First-principles data

MgZnV₄O₁₀ in Amm2, at 300 K by r²SCAN+U → third- to second-order force ratio F_3/F_2 in percent at classical thermal displacements 15, percent of heat-carrying phonon scattering due to four-phonon processes 25, tunnelling contribution as a percentage of thermal conductivity 12
YGe₂NbO₆ in Amm2 by DFT-HSE06 → theoretical direct gap E_g,dir 4.310 eV
Cu₇O₃ in P4/mmm by DFT-r2SCAN → formation energy -0.16 eV per atom
Cs₃Pm₂BiSe₆ in C2/m by r²SCAN+rVV10 → formation energy -1.67 eV per atom